Simulation summary

| compound | space group | functional | result |
|---|---|---|---|
| La2Pt4AgP3 (lanthanum platinum silver phosphide) | P-4m2, no. 115 | DFT (r2SCAN) | interband imaginary permittivity ε″ at 0.5 eV 61; interband imaginary permittivity ε″ at 0.75 eV 22; interband imaginary permittivity ε″ at 1 eV 18; interband imaginary permittivity ε″ at 1.25 eV 17; interband imaginary permittivity ε″ at 1.5 eV 13; interband imaginary permittivity ε″ at 2 eV 14 |
| La2Mg6Zn3 intermetallic | P-62m, no. 189 | DFT (r2SCAN) | interband imaginary permittivity ε″ at 3 eV 8.3; interband imaginary permittivity ε″ at 5 eV 3.1 |
| TiPtCuZn intermetallic | F-43m, no. 216 | DFT (r2SCAN) | interband imaginary permittivity ε″ at 3 eV 9.6; interband imaginary permittivity ε″ at 5 eV 8.9 |
| Nb4CoP (niobium cobalt phosphide) | P4/mcc, no. 124 | DFT (r2SCAN) | interband imaginary permittivity ε″ at 3 eV 20; interband imaginary permittivity ε″ at 5 eV 12 |
| BaIn2 intermetallic | Imma, no. 74 | DFT (r2SCAN) | interband imaginary permittivity ε″ at 0.5 eV 28; interband imaginary permittivity ε″ at 0.75 eV 23; interband imaginary permittivity ε″ at 1 eV 21; interband imaginary permittivity ε″ at 1.25 eV 28; interband imaginary permittivity ε″ at 1.5 eV 27; interband imaginary permittivity ε″ at 2 eV 30 |
| Hf3Si2 | P4/mbm | DFT (r2SCAN) | interband imaginary permittivity ε″ at 3 eV 13; interband imaginary permittivity ε″ at 5 eV 11 |
| AuZn2 intermetallic | Cmcm, no. 63 | DFT (r2SCAN) | interband imaginary permittivity ε″ at 3 eV 14; interband imaginary permittivity ε″ at 5 eV 4.1 |
| Nd2BiO2 (neodymium bismuth oxide) | I4/mmm, no. 139 | DFT (r2SCAN) | interband imaginary permittivity ε″ at 3 eV 1.7; interband imaginary permittivity ε″ at 5 eV 9.8 |
| Ti6ZnAs2 | P-62m | DFT (r2SCAN) | interband imaginary permittivity ε″ at 0.5 eV 33; interband imaginary permittivity ε″ at 0.75 eV 32; interband imaginary permittivity ε″ at 1 eV 35; interband imaginary permittivity ε″ at 1.25 eV 33; interband imaginary permittivity ε″ at 1.5 eV 29; interband imaginary permittivity ε″ at 2 eV 20 |
| V2MoRu3 | P4/mmm | DFT (r2SCAN) | interband imaginary permittivity ε″ at 0.5 eV 83; interband imaginary permittivity ε″ at 0.75 eV 67; interband imaginary permittivity ε″ at 1 eV 62; interband imaginary permittivity ε″ at 1.25 eV 55; interband imaginary permittivity ε″ at 1.5 eV 46; interband imaginary permittivity ε″ at 2 eV 41 |
| Hf3MnCo2 intermetallic | P4/mmm, no. 123 | DFT (r2SCAN) | interband imaginary permittivity ε″ at 3 eV 21; interband imaginary permittivity ε″ at 5 eV 11 |
| Cu2TiGa intermetallic | F-43m, no. 216 | DFT (r2SCAN) | interband imaginary permittivity ε″ at 3 eV 9.4; interband imaginary permittivity ε″ at 5 eV 13 |
| Sr2RhAgN (strontium rhodium silver nitride) | P4/mmm, no. 123 | DFT (r2SCAN) | interband imaginary permittivity ε″ at 0.5 eV 4.6; interband imaginary permittivity ε″ at 0.75 eV 2.7; interband imaginary permittivity ε″ at 1 eV 6.0; interband imaginary permittivity ε″ at 1.25 eV 14; interband imaginary permittivity ε″ at 1.5 eV 19; interband imaginary permittivity ε″ at 2 eV 11 |
| SrMgAlSn2 | I-4m2 | DFT (r2SCAN) | interband imaginary permittivity ε″ at 3 eV 21; interband imaginary permittivity ε″ at 5 eV 5.1 |
| Y3TaPt12 intermetallic | P4/mmm, no. 123 | DFT (r2SCAN) | interband imaginary permittivity ε″ at 3 eV 22; interband imaginary permittivity ε″ at 5 eV 10 |
| Hf2MoRu intermetallic | P4/mmm, no. 123 | DFT (r2SCAN) | interband imaginary permittivity ε″ at 3 eV 14; interband imaginary permittivity ε″ at 5 eV 13 |
| Zr4IrAl intermetallic | I422, no. 97 | DFT (r2SCAN) | interband imaginary permittivity ε″ at 3 eV 12; interband imaginary permittivity ε″ at 5 eV 10 |
| ZrIr2 | I41/amd | DFT (r2SCAN) | interband imaginary permittivity ε″ at 0.5 eV 69; interband imaginary permittivity ε″ at 0.75 eV 31; interband imaginary permittivity ε″ at 1 eV 30; interband imaginary permittivity ε″ at 1.25 eV 24; interband imaginary permittivity ε″ at 1.5 eV 20; interband imaginary permittivity ε″ at 2 eV 31 |
| Ti2NbS6 | C2/m | r²SCAN+rVV10 | interband imaginary permittivity ε″ at 3 eV 3.0; interband imaginary permittivity ε″ at 5 eV 10 |
| Ca2RhPt3Ge4 (calcium rhodium platinum germanide) | P-4m2, no. 115 | DFT (r2SCAN) | interband imaginary permittivity ε″ at 3 eV 7.7; interband imaginary permittivity ε″ at 5 eV 6.2 |
| Sr2PdBi3 intermetallic | Pmm2, no. 25 | r²SCAN+rVV10 | interband imaginary permittivity ε″ at 3 eV 9.7; interband imaginary permittivity ε″ at 5 eV 6.0 |
| Mg4Ag2Ga | R-3m | DFT (r2SCAN) | interband imaginary permittivity ε″ at 3 eV 5.5; interband imaginary permittivity ε″ at 5 eV 1.7 |
| Sc5Zn24 intermetallic | I-43m, no. 217 | DFT (r2SCAN) | interband imaginary permittivity ε″ at 0.5 eV 117; interband imaginary permittivity ε″ at 0.75 eV 64; interband imaginary permittivity ε″ at 1 eV 53; interband imaginary permittivity ε″ at 1.25 eV 41; interband imaginary permittivity ε″ at 1.5 eV 34; interband imaginary permittivity ε″ at 2 eV 24 |
| ScAlB4 (scandium aluminum boride) | Pbam, no. 55 | DFT (r2SCAN) | interband imaginary permittivity ε″ at 3 eV 12; interband imaginary permittivity ε″ at 5 eV 9.5 |